According to r²SCAN, Ba14Rh3Ag6 (P3m1) has an electronic density of states at the Fermi level N(EF) of 0.65 per eV per atom.
According to r²SCAN, Ta4MoFe (P4/mmm) has an electronic density of states at the Fermi level N(EF) of 0.57 per eV per atom.
According to r²SCAN, Sc3Co2Ga4 (C2/m) has an electronic density of states at the Fermi level N(EF) of 0.54 per eV per atom.
According to r²SCAN, Sr2CuGa3Sn4 (P-4m2) has an electronic density of states at the Fermi level N(EF) of 0.27 per eV per atom.
At the r²SCAN level, ScPtCu4 (F-43m) shows an electronic density of states at the Fermi level N(EF) of 0.76 per eV per atom.
At the r²SCAN level, LaNiAuGa2 (P4/nmm) shows an electronic density of states at the Fermi level N(EF) of 0.61 per eV per atom.
At the r2SCAN+rVV10 level, La2CuTe4 (P21) shows an electronic density of states at the Fermi level N(EF) of 0.072 per eV per atom.
At the r²SCAN level, Ni4AlGe (Pmc21) shows an electronic density of states at the Fermi level N(EF) of 0.35 per eV per atom.